When TaPtTe2 in P21/c is calculated with r2SCAN+rVV10, the density of electronic states at εF is 0.53 per eV per atom. When FrKNaP in P-3m1 is calculated with r2SCAN, the K0 is 8 GPa. We ran r2SCAN and r2SCAN+rVV10 on hexagonal Rb₂S₂ (rubidium disulfide) in P-62m and found that its highest polar LO phonon frequency is 192 cm-1. When triclinic Ba1 F8 O2 V2 in P-1 (at 600 K) is calculated with r2SCAN+rVV10, the lattice thermal conductivity κL is 1.0 W m-1 K-1, the phonon thermal conductivity of the isotopically pure crystal is 1.0 W m-1 K-1, the lattice contribution to the thermal conductivity with 100 nm grains is 0.94 W m-1 K-1, the lattice thermal diffusivity αL is 0.34 mm²/s, the volumetric heat capacity at constant volume is 2.95 MJ/(m³ K) and the anharmonic phonon linewidth as a percentage of phonon frequency (weighted by heat capacity) is 7.7. When MnAsO4 in Cc is calculated with r2SCAN+U shifted to the HSE06 gap, the long-wavelength index of refraction is 2.09, the electronic dielectric constant is 4.35, the real part of the complex refractive index at 589 nm is 2.19, the optical birefringence (λ → ∞) is 0.311, the Δn at 589 nm is 0.367 and the reciprocal dispersive power is 11. We ran r2SCAN on tetragonal Pd1 Ru3 Y4 in P4/mmm and found that its hyperbolic bandwidth is 0.00 eV and its average interband contribution to Im(ε) in the 800–2500 nm range is 27. We ran r2SCAN+rVV10 on Fm-3m Al(110) on Cmc21 Si2N2O(110), fit 2 and found that its minimum distance across the interface d_min is 1.85 angstrom and its interface dipole potential step ΔV is -0.427 eV. We ran r2SCAN on monoclinic C3 Cr4 Ge3 V2 in C2/c and found that its plasma energy ħω_p is 2.11 eV, its rms band velocity at the Fermi level is 1.60 ×10⁵ m/s, its figure of merit ρ0λ is 18.9 ×10⁻¹⁶ Ω m², its smallest principal plasma frequency is 1.63 eV, its ħω_p (max) is 2.32 eV and its product of resistivity and electron mean free path along the most favourable axis is 15.6 ×10⁻¹⁶ Ω m². When orthorhombic Ge3 Ho3 Ir2 in Cmcm is calculated with r2SCAN, the second-order elastic constant C44 is 65.4 GPa, the second-order elastic constant C55 is 59.4 GPa and the second-order elastic constant C66 is 52.7 GPa. When tetragonal Hf3 Si2 in P4/mbm is calculated with vdW-DF2, the a-axis lattice constant is 7.120 angstrom and the unit-cell parameter c is 3.742 angstrom. In experiments on it, a = 7, c = 3.671 Å (U3Si2 type). We ran r2SCAN on Mn3CoNi4Al8 in I4/mmm (remark: doubtful) and found that its K0 is 119 GPa. When F_Se in tetragonal Be1 Se2 Zn1 in I-42d is calculated with r2SCAN with HSE06 band edges, the PL band width W(300 K) for electron capture by the 0 state is 0.59 eV. We ran HSE06 on half-Heusler LaPtBi in F-43m and found that its calculated Eg is 0.00 eV. When orthorhombic Rb₃AsO₄ (rubidium arsenate) in Pnma is calculated with r2SCAN, the n(O 2p) per atom summed over filled states is 5.1 and the O 2p-band center vs. VBM (occupied states) is -1.34 eV. We ran r2SCAN+rVV10 on monoclinic Gd1 Se4 Si1 Tl1 in P2₁ and found that its absolute value of the spin moment μS at the Gd site (SOC included) is 6.98 μB. When valence-band holes in rhombohedral Al1 C1 O1 Sc1 in R-3m is calculated with r2SCAN+SOC (remark: The undoped crystal's own electrons and holes change the coefficient by 10 μV/K or more up to 10¹⁸ per cm³ at 600 K and up to 10¹⁹ at 900 K, and the second set's often at heavier doping and lower temperature too. Those values hang on the gap, and on giving electrons and holes the same relaxation time. r2SCAN usually makes a gap too narrow. HSE06 gives these bands a gap of 1.18 eV), the max. power factor/τ (T = 300 K) is 12 ×10¹⁰ W/(m K² s), the max. power factor/τ (T = 600 K) is 23 ×10¹⁰ W/(m K² s) and the max. power factor/τ (T = 900 K) is 32 ×10¹⁰ W/(m K² s).